DFT results

r2SCAN gives the 119Sn nuclear gamma resonance (NGR) spectrum of monoclinic LaPd2Sn2 intermetallic in P21/m an average isomer shift relative to CaSnO3 or SnO2 of 1.75 mm/s.
r2SCAN predicts that the 119Sn nuclear gamma resonance (NGR) spectrum of orthorhombic SrPd2Sn4 intermetallic in Pnma has an average isomer shift relative to CaSnO3 or SnO2 of 2.26 mm/s.